DFT results

[r2SCAN+rVV10] Pm-3m ErMg(100) on P-4m2 AlInAs2(001) [zincblende (100)]: shortest distance across the interface = 2.67 Å, interfacial dipole energy = -1.01 eV
[r2SCAN+rVV10] hexagonal PtSb(10-10)/hexagonal MoSe2(0001) interface: shortest distance across the interface = 3.37 Å, interfacial dipole energy = 0.01 eV
[r2SCAN+rVV10] cubic TiN(100)/rhombohedral AgScO2(01-12) interface: shortest distance across the interface = 2.09 Å, interfacial dipole energy = -0.210 eV
[r2SCAN+rVV10] P-6m2 MoP(0001) on R-3m Bi2Te2S(0001): shortest distance across the interface = 2.66 Å
[r2SCAN+rVV10] I4/mcm CoSn2(110) on P4/nmm BiOF(001): shortest distance across the interface = 2.35 Å, interfacial dipole energy = 0.66 eV
[r2SCAN+rVV10] trigonal SiO2(10-10)/antiperovskite Sr3BiN(110) interface: shortest distance across the interface = 1.67 Å, interfacial dipole energy = 4.86 eV
[r2SCAN+rVV10] Fm-3m Rh(111) on Pnma Sb2Se3(100): shortest distance across the interface = 2.34 Å, interfacial dipole energy = 0.15 eV
[r2SCAN+rVV10] monoclinic Ni3Sn4(20-1)/orthorhombic YCuS2(001) interface: shortest distance across the interface = 2.30 Å, interfacial dipole energy = -0.17 eV
[r2SCAN+rVV10] tetragonal Ti5Se4(110)/rhombohedral InSe(0001) interface: shortest distance across the interface = 2.97 Å, interfacial dipole energy = -0.550 eV
[r2SCAN+rVV10] Pm-3m TiIr3(100) on Pnma CuSbS2(001): shortest distance across the interface = 2.29 Å, interfacial dipole energy = 0.38 eV
[r2SCAN+rVV10] CsCl-type PrCd(100)/tetragonal AgAlSe2(101) interface: shortest distance across the interface = 2.83 Å, interfacial dipole energy = -1.31 eV
[r2SCAN+rVV10] bcc Nb(110)/tetragonal Bi2O2Se(101) interface: shortest distance across the interface = 2.05 Å
[r2SCAN+rVV10] Fm-3m Pt(111) on Pnma YCuS2(100): shortest distance across the interface = 2.26 Å, interfacial dipole energy = 1.22 eV
[r2SCAN+rVV10] orthorhombic PtSi(100)/cubic BeS(111)A interface, fit 2: shortest distance across the interface = 2.17 Å, interfacial dipole energy = 1.10 eV
[r2SCAN+rVV10] hexagonal WB2(0001)/monoclinic CaGa4O7(20-1) interface: shortest distance across the interface = 1.99 Å, interfacial dipole energy = 1.10 eV
[r2SCAN+rVV10] Pnma Ru2Si(001) on R-3m YOF(0001): shortest distance across the interface = 2.45 Å, interfacial dipole energy = 0.664 eV
[r2SCAN+rVV10] Fm-3m HfN(100) on I4/mmm Th2N2Te(101): shortest distance across the interface = 2.10 Å, interfacial dipole energy = 0.72 eV
[r2SCAN+rVV10] I4/mmm ZrAl3(001) on Fm-3m AgBr(100): shortest distance across the interface = 2.45 Å, interfacial dipole energy = 0.278 eV
[r2SCAN+rVV10] monoclinic BiSe2(100)/cubic InP(110) interface: shortest distance across the interface = 2.61 Å
[r2SCAN+rVV10] antifluorite Na2O(111)/cubic Si(111) interface, fit 2: shortest distance across the interface = 3.00 Å
[r2SCAN+rVV10] δ-Ni2Si(100)/SiO2(110) [I-42d] interface: shortest distance across the interface = 1.68 Å
[r2SCAN+rVV10] cubic Ir(110)/orthorhombic Ag2GeO3(001) interface: shortest distance across the interface = 1.95 Å, interfacial dipole energy = -1.12 eV
[r2SCAN+rVV10] fcc Pt(111)/cubic Si(111) interface: shortest distance across the interface = 2.30 Å, interfacial dipole energy = 0.857 eV
[r2SCAN+rVV10] bcc Mo(100)/cubic BaTe(100) interface: shortest distance across the interface = 2.90 Å, interfacial dipole energy = 1.03 eV
[r2SCAN+rVV10] Fm-3m Pb(111) on R-3m RbSmO2(0001): shortest distance across the interface = 3.99 Å, interfacial dipole energy = 2.01 eV
[r2SCAN+rVV10] cubic VN(100)/rhombohedral NaTlO2(10-14) interface: shortest distance across the interface = 1.64 Å, interfacial dipole energy = -0.12 eV
[r2SCAN+rVV10] fcc Cu(110)/tetragonal CdSnAs2(110) interface: shortest distance across the interface = 2.41 Å, interfacial dipole energy = 0.0159 eV
[r2SCAN+rVV10] perovskite Ti3AlN(110)/cubic ZnSe(110) interface: shortest distance across the interface = 2.44 Å, interfacial dipole energy = -1.14 eV
[r2SCAN+rVV10] Pu2C3-type Y2C3(110)/orthorhombic PbBi2S4(001) interface: shortest distance across the interface = 2.64 Å
[r2SCAN+rVV10] tetragonal TiAl(101)/tetragonal NbAs(001) interface: shortest distance across the interface = 2.56 Å
[r2SCAN+rVV10] cubic NbN(100)/tetragonal Rb2HgO2(001) interface: shortest distance across the interface = 3.13 Å, interfacial dipole energy = 0.948 eV
[r2SCAN+rVV10] delafossite PtCoO2(01-12)/orthorhombic ZnSb(010) interface: shortest distance across the interface = 1.98 Å, interfacial dipole energy = 0.580 eV